According to DFT-r2SCAN, Au2Zn2Zr (Cmcm) has an ε2^inter(3 eV) of 15 and an ε2^inter(5 eV) of 9.3. At the DFT-r2SCAN level, Fe2Rh6B (Fm-3m) shows an ε2^inter(3 eV) of 14 and an ε2^inter(5 eV) of 5.0. According to DFT-r2SCAN, Ge3Li8Zn2 (R-3c) has an ε2^inter(3 eV) of 18 and an ε2^inter(5 eV) of 7.8. At the r2SCAN+rVV10 level, As (Cmce) shows an ε2^inter(0.5 eV) of 1.4, an ε2^inter(0.75 eV) of 1.1, an ε2^inter(1 eV) of 1.2, an ε2^inter(1.25 eV) of 4.5, an ε2^inter(1.5 eV) of 4.3 and an ε2^inter(2 eV) of 6.8. According to DFT-r2SCAN, Sc6GaSb2 (P-62m) has an ε2^inter(0.5 eV) of 27, an ε2^inter(0.75 eV) of 24, an ε2^inter(1 eV) of 19, an ε2^inter(1.25 eV) of 14, an ε2^inter(1.5 eV) of 16 and an ε2^inter(2 eV) of 18. At the DFT-r2SCAN level, In5Rh6Zn (Cmmm) shows an ε2^inter(3 eV) of 12 and an ε2^inter(5 eV) of 8.8. At the DFT-r2SCAN level, Pb3SnZr5 (P6_3/mcm) shows an ε2^inter(0.5 eV) of 29, an ε2^inter(0.75 eV) of 34, an ε2^inter(1 eV) of 28, an ε2^inter(1.25 eV) of 22, an ε2^inter(1.5 eV) of 22 and an ε2^inter(2 eV) of 19. According to r2SCAN+rVV10, Sr3Rh2Sb4 (C2/m) has an ε2^inter(3 eV) of 9.3 and an ε2^inter(5 eV) of 6.8.